{"formula": "Cu3Ag", "sg": "C2/m", "xc": "r2SCAN meta-GGA", "cell volume per atom [Å3/atom]": 13}
{"formula": "Ba6MgAu2", "sg": "Immm", "xc": "r2SCAN meta-GGA", "total spin moment (SOC included) [μB per formula unit]": 0.62}
{"formula": "chernovite-(Y) (yttrium orthoarsenate)", "case": "Cl atom occupying an O lattice site (Cl_O)", "xc": "r²SCAN with HSE06 band edges", "remark": "further charges may be stable", "zero-phonon line for hole capture in charge state -1 [eV]": 3.50, "Franck–Condon shift for hole capture at charge -1 [eV]": 1.28, "mean phonon energy ħω for hole capture at q = -1 [meV]": 60, "lower limit on the Huang–Rhys factor for hole capture by a center of charge -1": 21.3, "classical activation energy for non-radiative capture of a hole by the defect with charge -1 [eV]": 0.96, "PL peak position for radiative hole capture by the -1 charge state [eV]": 2.21}
{"formula": "Co2GaNb", "sg": "Fm-3m", "xc": "r2SCAN meta-GGA", "incompressibility [GPa]": 206}
{"formula": "Ca2IrPdP2", "sg": "Pmc21", "xc": "r2SCAN meta-GGA", "cell volume per atom [Å3/atom]": 20}
{"formula": "Cu2MnNa2Te4", "sg": "C2/m", "xc": "r2SCAN meta-GGA", "DOS at EF with SOC [per eV per atom]": 0.43}
{"formula": "HfPt3Se5Te3", "sg": "P3m1", "case": "neutral missing Se atom (v_Se) (site 2 of 5), cell size N_atoms = 36", "xc": "r²SCAN+D3(BJ)", "mean outward displacement of first-shell atoms from the defect site [Å]": 0.010, "maximum host-atom displacement [Å]": 0.137}
{"formula": "Zr4PdHg", "sg": "P4/mmm", "xc": "GGA-PBEsol", "cell volume per atom [Å3/atom]": 21}
{"formula": "Hf2PtS6", "sg": "P-3m1", "xc": "r²SCAN+rVV10", "hole effective mass mh* harmonically averaged over directions [m0]": 0.959}
{"formula": "C13H12MnN8", "sg": "P-1", "xc": "HSE06 hybrid DFT", "calculated Eg^dir [eV]": 1.94}
{"formula": "Cl3Cr3I4Se", "sg": "P3m1", "xc": "r²SCAN + spin-orbit coupling", "local orbital moment on Cr for spin quantisation along the c axis [μB]": 0.019, "orbital moment μL of Cr for spins parallel to the a axis [μB]": 0.017}
{"formula": "GeWZr", "sg": "Pnma", "xc": "r2SCAN meta-GGA", "Im ε_inter at ħω = 0.5 eV": 67, "Im ε_inter at ħω = 0.75 eV": 44, "Im ε_inter at ħω = 1 eV": 35, "Im ε_inter at ħω = 1.25 eV": 26, "Im ε_inter at ħω = 1.5 eV": 21, "Im ε_inter at ħω = 2 eV": 20}
{"formula": "Ba8InPt2Rh", "sg": "P2/m", "xc": "r2SCAN meta-GGA", "bare Drude plasma energy [eV]": 1.64, "lowest principal unscreened plasma frequency [eV]": 1.54, "lowest plasmon frequency [eV]": 8.66, "plasmonic FOM (−Re ε/Im ε) at 633 nm": 0.39, "absorptance averaged over the solar spectrum in the opaque limit [%]": 52, "visible transmittance T_vis at a film thickness of 10 nm [%]": 47}
{"formula": "As2Ga5InP4", "sg": "P1", "xc": "HSE06 hybrid DFT", "me* [m0]": 0.11}
{"formula": "Sn3F8 (tritin octafluoride)", "sg": "P2_1/c", "case": "H in an interstitial position (H_i)", "xc": "r²SCAN+rVV10 with HSE06 band edges", "transition level (1+/1−) above Ev [eV]": 2.49, "transition level (1+/1−) below Ec [eV]": 2.01}
{"formula": "NO3PSr2", "sg": "Pnma", "xc": "HSE06 hybrid DFT", "calculated Eg^dir [eV]": 5.32, "bandgap calculated with spin–orbit coupling (SOC) [eV]": 5.32}